DFT results

When Ba2Pd3 [Immm] is calculated with HSE06, the unit cell volume (10 atoms) is 256.5 Å³ and the volume per atom is 25.65 Å³.
When Ga4Pd [Ccce] is calculated with r²SCAN (remark: doubtful), the unit cell volume (Z = 4) is 360.6 Å³ and the volume per atom is 18.03 Å³.